RbEu2F8 (C2/m, monoclinic); DFT-r2SCAN; vibrational Helmholtz energy A_vib at 50 K: 40 meV atom⁻¹; vibrational Helmholtz energy A_vib at 100 K: 37 meV atom⁻¹; vibrational Helmholtz energy A_vib at 200 K: 21 meV atom⁻¹; vibrational Helmholtz energy A_vib at 298 K: -4 meV atom⁻¹; vibrational Helmholtz energy A_vib at 600 K: -123 meV atom⁻¹; vibrational Helmholtz energy A_vib at 1000 K: -340 meV atom⁻¹
Ba3Te2O9 (P6_3/mmc, hexagonal), O-site C, 6h site at (0.86, 0.71, 0.25); r2SCAN with HSE06 band edges; photoluminescence linewidth at room temperature for recombination of a valence-band hole with the defect in charge state +1: 0.75 eV
CaF2 (Fm-3m), interstitial F next to interstitial F; DFT-HSE06; association energy (F_{i}^0 + F_{i}^0 → (F_{i}-F_{i})^0, positive if bound): 0.15 eV; association energy (F_{i}^-1 + F_{i}^0 → (F_{i}-F_{i})^-1, positive if bound): 0.11 eV; association energy (F_{i}^-1 + F_{i}^-1 → (F_{i}-F_{i})^-2, positive if bound): -0.21 eV
Rb3B3O7 (P-1, triclinic); DFT-HSE06; magnetization M: 0.00 μ_B/atom
CdGaSbS (R3m, rhombohedral), Sb-site C; DFT-HSE06; transition level ε(0/-1) measured from the VBM: 0.03 eV; transition level ε(0/-1) measured down from the CBM: 0.88 eV
Ag2Ge3Te4 (C2/m); r2SCAN+rVV10; mean Bader effective charge QB of Ag: 0.14 e; mean Bader effective charge QB of Ge: 0.46 e; mean Bader effective charge QB of Te: -0.42 e
C11H10Cu2I2N2S (P-1, triclinic); r2SCAN+rVV10; principal EFG component Vzz at the S site: -19.2 ×10²¹ V/m²; sulfur electric field gradient (EFG) asymmetry parameter: 0.72; magnitude of CQ(S): 32.2 MHz; highest S NQR frequency: 17.5 MHz
Ta3Sb(PO4)6 (R3, rhombohedral); DFT-r2SCAN; one-dimensional rms displacement of Ta atoms at 298 K: 0.072 angstrom; one-dimensional rms displacement of Sb atoms at 298 K: 0.089 angstrom; one-dimensional rms displacement of P atoms at 298 K: 0.083 angstrom; one-dimensional rms displacement of O atoms at 298 K: 0.122 angstrom
CaY2MoO6 (P1, triclinic); r2SCAN+U; G: 59.7 GPa; Young's modulus: 157 GPa; ν: 0.31; crystal density: 4.97 g/cm^3; B: 135 GPa; Ranganathan–Ostoja-Starzewski anisotropy index: 0.24
Th3BSe2 (C2/m, monoclinic); r2SCAN+rVV10; mean imaginary part of the interband dielectric function from 800 to 2500 nm: 29
Rb2CeSm2Se6 (C2/m, monoclinic); r2SCAN+rVV10; hole effective mass along [100]: 0.96 mₑ; m*h,b: 1.1 mₑ; effective mass of holes along c*: 9.9 mₑ
BaTa2O6 (Cmcm, orthorhombic); DFT-r2SCAN; ΔHf: -3.28 eV per atom
SmCu2Sn2 (P4/nmm, tetragonal); DFT-r2SCAN; mean imaginary part of the interband dielectric function from 800 to 2500 nm: 26
CrTi3Sb2(PO4)6 (P1, triclinic); r2SCAN+U; G: 49.4 GPa; Young's modulus: 111 GPa; ν: 0.12; crystal density: 3.57 g/cm^3; B: 47.5 GPa; Ranganathan–Ostoja-Starzewski anisotropy index: 0.34
ordered InTe0.5S0.5 (R3m, rhombohedral); DFT-r2SCAN; magnetization M: 0.00 μ_B/atom
Cd3Hg3Zn2Se8 (Cmm2, orthorhombic), Se-site P (next to 2 Cd, 1 Hg and 1 Zn), site fraction 1/16; r2SCAN+SOC (remark: doubtful: it includes the strain energy of another functional's geometry); ΔE_sub: 1.86 eV